Computed values

With r2SCAN meta-GGA, we obtain for orthorhombic Ga1 N1 V3 (space group Cmcm, orthorhombic) a conventional cell volume (Z = 4) of 236.8 Å³ and a volume per atom of 11.84 Å³.
With MACE-MPA-0 (machine-learned potential), we obtain for tetragonal B1 Ga1 Na2 O4 (space group I-4, tetragonal) a conventional cell volume (16 atoms) of 177.5 Å³.
With DFT-LDA, we obtain for SnSiO4 (space group Pmn21) a conventional cell volume of 118.2 Å³ and a number of formula units Z of 2.
With r2SCAN meta-GGA, we obtain for rhombohedral B2 Ga2 In1 P5 (space group R3m, rhombohedral) a conventional cell volume (hexagonal axes) of 531.9 Å³ and a number of atoms in the cell of 30.
Calculations on tetragonal Si2 Ti2 Zr1 (space group P4/mbm, tetragonal) with r2SCAN meta-GGA yield a conventional cell volume (10 atoms) of 163.0 Å³.
Calculations on tetragonal As3 K1 Mn4 (space group P4/mmm, tetragonal) with r2SCAN meta-GGA yield a conventional cell volume of 176.3 Å³ and a number of formula units Z of 1.
With DFT (PBEsol), we obtain for orthorhombic Co2 Ge3 Sc2 (space group Cmcm, orthorhombic) a conventional cell volume (28 atoms) of 426.9 Å³ and a volume per atom of 15.25 Å³.
Calculations on trigonal As2 Ga3 P1 (space group P3m1, trigonal) with DFT (PBE) yield a conventional cell volume (Z = 1) of 137.3 Å³.
Calculations on orthorhombic Ag2 Ba1 Ga6 Sr1 (space group Amm2, orthorhombic) with r2SCAN+D4 yield a conventional cell volume of 436.3 Å³ and a number of formula units Z of 2.
With HSE06 hybrid DFT, we obtain for ThSiSe (space group Imm2) a conventional cell volume (12 atoms) of 281.8 Å³.
With PET-MAD-S 1.6 (machine-learned potential), we obtain for tetragonal As2 Ba1 Ir2 (space group I4/mmm, tetragonal) a conventional cell volume (Z = 2) of 214.2 Å³ and a volume per atom of 21.42 Å³.
With SevenNet-l3i5 (machine-learned potential), we obtain for MgYNiCu (space group F-43m) a conventional cell volume of 280.4 Å³ and a number of formula units Z of 4.
With optB86b-vdW, we obtain for monoclinic Bi2 H1 N1 O6 (space group Cm, monoclinic) a conventional cell volume of 256.4 Å³, a number of formula units Z of 2 and a volume per atom of 12.82 Å³.
Calculations on EuCdGeS4 (space group Ama2) with rev-vdW-DF2 yield a conventional cell volume of 657.2 Å³ and a number of formula units Z of 4.
With r2SCAN+SOC, we obtain for tetragonal Ga1 Pt1 Zr4 (space group I422, tetragonal) a conventional cell volume of 242.9 Å³ and a number of atoms in the cell of 12.
With DFT (PBEsol), we obtain for cubic Al1 Ir1 Mg1 Rh1 (space group F-43m, cubic) a conventional cell volume of 220.1 Å³ and a number of formula units Z of 4.
Calculations on tetragonal Hg1 K1 Rb1 Te1 (space group I-4m2, tetragonal) with PBEsol+D3(BJ) yield a conventional cell volume of 260.0 Å³, a number of atoms in the cell of 8 and a volume per atom of 32.50 Å³.
Calculations on tetragonal Hg1 Pt1 (space group P4/mmm, tetragonal) with HSE06+D3 yield a conventional cell volume (Z = 1) of 33.42 Å³ and a volume per atom of 16.71 Å³.
With DFT (PBE), we obtain for orthorhombic O4 V1 W1 (space group Cmmm, orthorhombic) a conventional cell volume of 130.3 Å³ and a number of atoms in the cell of 12.
With r2SCAN meta-GGA, we obtain for hexagonal Au1 Ni4 Sr1 (space group P-6m2, hexagonal) a conventional cell volume (Z = 1) of 94.30 Å³.
Calculations on cubic In1 Li2 Rh1 (space group F-43m, cubic) with DFT (PBEsol) yield a conventional cell volume (Z = 4) of 241.6 Å³ and a volume per atom of 15.10 Å³.
With PET-OMAD-S+D3(BJ) (machine-learned potential), we obtain for α-NaN3 a conventional cell volume (Z = 2) of 111.5 Å³ and a volume per atom of 13.94 Å³.
Calculations on orthorhombic ordered Cd0.8Zn0.2Se0.4Te0.6 (space group Imm2, orthorhombic) with Stillinger-Weber (force field) yield a conventional cell volume of 604.8 Å³, a number of atoms in the cell of 20 and a volume per atom of 30.24 Å³.
With MS-PBEl, we obtain for ReAlB4 (space group P6/mmm) a conventional cell volume of 51.45 Å³ and a number of atoms in the cell of 6.